Calculated properties

formula & symmetry & case & method & result \\
\hline
intermetallic Zn7Al & Fm-3m & - & PBEsol, harmonic & upper bound over lower bound of the lowest phononic bandgap from DFT-PBEsol (taken as 1 without a gap) 1.18; PBEsol zero-point energy 23.7 meV per atom; vibrational entropy at 298 K (PBEsol) 319.2 J/(mol K); harmonic lattice specific heat at 298 K computed with the PBEsol functional 192.0 J/(mol K) \\
KCuSe (potassium copper selenide) & P63/mmc & element: Cu & PBEsol, harmonic & upper bound over lower bound of the lowest phononic bandgap from DFT-PBEsol (taken as 1 without a gap) 1.1; PBEsol zero-point energy 23.7 meV per atom; vibrational entropy at 298 K (PBEsol) 119.1 J/(mol K); harmonic lattice specific heat at 298 K computed with the PBEsol functional 72.3 J/(mol K); mean vibration frequency ⟨ω⟩ of copper atoms with the PBEsol functional 131 cm-1; single-axis r.m.s. vibration amplitude of copper at 298 K calculated with the PBEsol functional 0.114 Å \\
LiLaSe2 & I41/amd & element: Li & PBEsol, harmonic & upper bound over lower bound of the lowest phononic bandgap from DFT-PBEsol (taken as 1 without a gap) 1; PBEsol zero-point energy 22.3 meV per atom; vibrational entropy at 298 K (PBEsol) 167.2 J/(mol K); harmonic lattice specific heat at 298 K computed with the PBEsol functional 96.4 J/(mol K); mean vibration frequency ⟨ω⟩ of lithium atoms with the PBEsol functional 144 cm-1; single-axis r.m.s. vibration amplitude of lithium at 298 K calculated with the PBEsol functional 0.260 Å \\
KAgSe (potassium silver selenide) & P63/mmc & element: K & PBEsol, harmonic & upper bound over lower bound of the lowest phononic bandgap from DFT-PBEsol (taken as 1 without a gap) 1.04; PBEsol zero-point energy 19.6 meV per atom; vibrational entropy at 298 K (PBEsol) 135.3 J/(mol K); mean vibration frequency ⟨ω⟩ of potassium atoms with the PBEsol functional 107 cm-1; mean force constant of K (PBEsol) 27 N/m; single-axis r.m.s. vibration amplitude of potassium at 0 K calculated with the PBEsol functional 0.0659 Å \\
BaAc2PtO5 (barium actinium platinum oxide) & P4/mbm & element: Ba & PBEsol, harmonic & upper bound over lower bound of the lowest phononic bandgap from DFT-PBEsol (taken as 1 without a gap) 1.35; PBEsol zero-point energy 45.2 meV per atom; vibrational entropy at 298 K (PBEsol) 274.5 J/(mol K); mean vibration frequency ⟨ω⟩ of barium atoms with the PBEsol functional 66 cm-1; mean force constant of Ba (PBEsol) 48 N/m; single-axis r.m.s. vibration amplitude of barium at 0 K calculated with the PBEsol functional 0.0468 Å \\
half-Heusler SnNiTh & - & element: Sn & PBEsol, harmonic & upper bound over lower bound of the lowest phononic bandgap from DFT-PBEsol (taken as 1 without a gap) 1; PBEsol zero-point energy 23.1 meV per atom; vibrational entropy at 298 K (PBEsol) 118.2 J/(mol K); harmonic lattice specific heat at 298 K computed with the PBEsol functional 72.6 J/(mol K); mean vibration frequency ⟨ω⟩ of tin atoms with the PBEsol functional 130 cm-1; single-axis r.m.s. vibration amplitude of tin at 298 K calculated with the PBEsol functional 0.074 Å \\
Ir2HgTe (iridium mercury telluride) & P-6m2 & element: Te & PBEsol, harmonic & upper bound over lower bound of the lowest phononic bandgap from DFT-PBEsol (taken as 1 without a gap) 1; PBEsol zero-point energy 22.0 meV per atom; vibrational entropy at 298 K (PBEsol) 166.8 J/(mol K); harmonic lattice specific heat at 298 K computed with the PBEsol functional 96.8 J/(mol K); mean vibration frequency ⟨ω⟩ of tellurium atoms with the PBEsol functional 141 cm-1; single-axis r.m.s. vibration amplitude of tellurium at 298 K calculated with the PBEsol functional 0.073 Å \\
intermetallic ThAu2Al2 & I4/mmm & element: Au & PBEsol, harmonic & upper bound over lower bound of the lowest phononic bandgap from DFT-PBEsol (taken as 1 without a gap) 1.21; PBEsol zero-point energy 29.6 meV per atom; vibrational entropy at 298 K (PBEsol) 191.0 J/(mol K); mean vibration frequency ⟨ω⟩ of gold atoms with the PBEsol functional 93 cm-1; mean force constant of Au (PBEsol) 135 N/m; single-axis r.m.s. vibration amplitude of gold at 0 K calculated with the PBEsol functional 0.0341 Å \\
Na2AuP & Cmcm & - & PBEsol, harmonic & upper bound over lower bound of the lowest phononic bandgap from DFT-PBEsol (taken as 1 without a gap) 1.03; PBEsol zero-point energy 27.8 meV per atom; vibrational entropy at 298 K (PBEsol) 152.4 J/(mol K); harmonic lattice specific heat at 298 K computed with the PBEsol functional 94.4 J/(mol K) \\
Li2CoF4 (lithium cobalt fluoride) & C2/m & - & PBEsol, harmonic & upper bound over lower bound of the lowest phononic bandgap from DFT-PBEsol (taken as 1 without a gap) 1; PBEsol zero-point energy 54.3 meV per atom; vibrational entropy at 298 K (PBEsol) 155.4 J/(mol K) \\
Y2S (yttrium sulfide) & P4/nmm & - & PBEsol, harmonic & upper bound over lower bound of the lowest phononic bandgap from DFT-PBEsol (taken as 1 without a gap) 1.78; PBEsol zero-point energy 32.3 meV per atom; vibrational entropy at 298 K (PBEsol) 102.0 J/(mol K); harmonic lattice specific heat at 298 K computed with the PBEsol functional 69.6 J/(mol K) \\
YRu2Si2 & I4/mmm & - & PBEsol, harmonic & upper bound over lower bound of the lowest phononic bandgap from DFT-PBEsol (taken as 1 without a gap) 1.39; PBEsol zero-point energy 45.0 meV per atom; vibrational entropy at 298 K (PBEsol) 130.0 J/(mol K) \\
LiN (lithium nitride) & P4/mbm & - & PBEsol, harmonic & upper bound over lower bound of the lowest phononic bandgap from DFT-PBEsol (taken as 1 without a gap) 2.24; PBEsol zero-point energy 84.3 meV per atom; vibrational entropy at 298 K (PBEsol) 28.8 J/(mol K); harmonic lattice specific heat at 298 K computed with the PBEsol functional 35.2 J/(mol K) \\
TbFe2C2 & I4/mmm & - & PBEsol, harmonic & upper bound over lower bound of the lowest phononic bandgap from DFT-PBEsol (taken as 1 without a gap) 1.07; PBEsol zero-point energy 65.5 meV per atom; vibrational entropy at 298 K (PBEsol) 100.0 J/(mol K) \\
NaZr2N3 (sodium zirconium nitride) & Immm & - & PBEsol, harmonic & upper bound over lower bound of the lowest phononic bandgap from DFT-PBEsol (taken as 1 without a gap) 1; PBEsol zero-point energy 64.2 meV per atom; vibrational entropy at 298 K (PBEsol) 112.2 J/(mol K) \\
BaSmNi2O5 & P4/mmm & - & PBEsol, harmonic & upper bound over lower bound of the lowest phononic bandgap from DFT-PBEsol (taken as 1 without a gap) 1; PBEsol zero-point energy 53.0 meV per atom; vibrational entropy at 298 K (PBEsol) 204.3 J/(mol K) \\
LiSc3C4 & Immm & - & PBEsol, harmonic & upper bound over lower bound of the lowest phononic bandgap from DFT-PBEsol (taken as 1 without a gap) 1.04; PBEsol zero-point energy 77.7 meV per atom; vibrational entropy at 298 K (PBEsol) 121.6 J/(mol K) \\
GdPt4Hg & F-43m & - & PBEsol, harmonic & upper bound over lower bound of the lowest phononic bandgap from DFT-PBEsol (taken as 1 without a gap) 1.18; PBEsol zero-point energy 19.7 meV per atom; vibrational entropy at 298 K (PBEsol) 272.4 J/(mol K); harmonic lattice specific heat at 298 K computed with the PBEsol functional 145.8 J/(mol K) \\
LaNi2P2 (lanthanum nickel phosphide) & I4/mmm & - & PBEsol, harmonic & upper bound over lower bound of the lowest phononic bandgap from DFT-PBEsol (taken as 1 without a gap) 1.37; PBEsol zero-point energy 37.1 meV per atom; vibrational entropy at 298 K (PBEsol) 148.0 J/(mol K) \\
CoAl3O6 (cobalt aluminum oxide) & R3 & - & PBEsol, harmonic & upper bound over lower bound of the lowest phononic bandgap from DFT-PBEsol (taken as 1 without a gap) 1; PBEsol zero-point energy 89.0 meV per atom; vibrational entropy at 298 K (PBEsol) 110 J/(mol K); harmonic lattice specific heat at 298 K computed with the PBEsol functional 162 J/(mol K) \\
Li5NiCuSi2 (lithium nickel copper silicide) & P3m1 & - & PBEsol, harmonic & upper bound over lower bound of the lowest phononic bandgap from DFT-PBEsol (taken as 1 without a gap) 1.04; PBEsol zero-point energy 53.5 meV per atom; vibrational entropy at 298 K (PBEsol) 199.8 J/(mol K) \\
intermetallic LaNiBe12 & Fm-3c & - & PBEsol, harmonic & upper bound over lower bound of the lowest phononic bandgap from DFT-PBEsol (taken as 1 without a gap) 1.4; PBEsol zero-point energy 77.8 meV per atom; vibrational entropy at 298 K (PBEsol) 189 J/(mol K); harmonic lattice specific heat at 298 K computed with the PBEsol functional 248 J/(mol K) \\
KAgThS3 (potassium silver thorium sulfide) & Cmcm & - & PBEsol, harmonic & upper bound over lower bound of the lowest phononic bandgap from DFT-PBEsol (taken as 1 without a gap) 1.37; PBEsol zero-point energy 29.4 meV per atom; vibrational entropy at 298 K (PBEsol) 222.0 J/(mol K); harmonic lattice specific heat at 298 K computed with the PBEsol functional 141.0 J/(mol K) \\
B2 ScMg & Pm-3m & - & PBEsol, harmonic & upper bound over lower bound of the lowest phononic bandgap from DFT-PBEsol (taken as 1 without a gap) 1.17; PBEsol zero-point energy 33.2 meV per atom; vibrational entropy at 298 K (PBEsol) 63.2 J/(mol K) \\
RbAgSe (rubidium silver selenide) & P4/nmm & element: Ag & PBEsol, harmonic & upper bound over lower bound of the lowest phononic bandgap from DFT-PBEsol (taken as 1 without a gap) 1; PBEsol zero-point energy 15.7 meV per atom; vibrational entropy at 298 K (PBEsol) 151.8 J/(mol K); mean vibration frequency ⟨ω⟩ of silver atoms with the PBEsol functional 62 cm-1; mean force constant of Ag (PBEsol) 31 N/m; single-axis r.m.s. vibration amplitude of silver at 0 K calculated with the PBEsol functional 0.0574 Å \\
MgSnS2 (magnesium tin sulfide) & I41/amd & - & harmonic phonons (PBEsol, with r2SCAN's Born charges) & upper bound over lower bound of the lowest phononic bandgap from DFT-PBEsol (taken as 1 without a gap) 1.04; PBEsol zero-point energy 28.3 meV per atom; vibrational entropy at 298 K (PBEsol) 145.2 J/(mol K); harmonic lattice specific heat at 298 K computed with the PBEsol functional 94.8 J/(mol K) \\
CsPb2InO6 (cesium lead indium oxide) & C2/m & - & PBEsol, harmonic & upper bound over lower bound of the lowest phononic bandgap from DFT-PBEsol (taken as 1 without a gap) 1.38; PBEsol zero-point energy 51.1 meV per atom; vibrational entropy at 298 K (PBEsol) 273 J/(mol K) \\
ScHfAl3C4 (scandium hafnium aluminum carbide) & P63mc & - & PBEsol, harmonic & upper bound over lower bound of the lowest phononic bandgap from DFT-PBEsol (taken as 1 without a gap) 1.01; PBEsol zero-point energy 77.3 meV per atom; vibrational entropy at 298 K (PBEsol) 146.7 J/(mol K) \\
LuOBr & P4/nmm & - & PBEsol, harmonic & upper bound over lower bound of the lowest phononic bandgap from DFT-PBEsol (taken as 1 without a gap) 1.89; PBEsol zero-point energy 43.1 meV per atom; vibrational entropy at 298 K (PBEsol) 97.5 J/(mol K); harmonic lattice specific heat at 298 K computed with the PBEsol functional 64.8 J/(mol K) \\
Li2PtSb (lithium platinum antimonide) & F-43m & element: Sb & PBEsol, harmonic & upper bound over lower bound of the lowest phononic bandgap from DFT-PBEsol (taken as 1 without a gap) 1.25; PBEsol zero-point energy 39.6 meV per atom; vibrational entropy at 298 K (PBEsol) 127.2 J/(mol K); harmonic lattice specific heat at 298 K computed with the PBEsol functional 89.2 J/(mol K); mean vibration frequency ⟨ω⟩ of antimony atoms with the PBEsol functional 129 cm-1; single-axis r.m.s. vibration amplitude of antimony at 298 K calculated with the PBEsol functional 0.099 Å \\
OsBeGe & Fdd2 & element: Ge & PBEsol, harmonic & upper bound over lower bound of the lowest phononic bandgap from DFT-PBEsol (taken as 1 without a gap) 1.06; PBEsol zero-point energy 49.8 meV per atom; vibrational entropy at 298 K (PBEsol) 72.6 J/(mol K); mean vibration frequency ⟨ω⟩ of germanium atoms with the PBEsol functional 218 cm-1; mean force constant of Ge (PBEsol) 230 N/m; single-axis r.m.s. vibration amplitude of germanium at 0 K calculated with the PBEsol functional 0.0349 Å \\
KBe2H5 (potassium beryllium hydride) & P6mm & - & PBEsol, harmonic & upper bound over lower bound of the lowest phononic bandgap from DFT-PBEsol (taken as 1 without a gap) 1.32; PBEsol zero-point energy 152.0 meV per atom; vibrational entropy at 298 K (PBEsol) 96.0 J/(mol K); harmonic lattice specific heat at 298 K computed with the PBEsol functional 94.4 J/(mol K) \\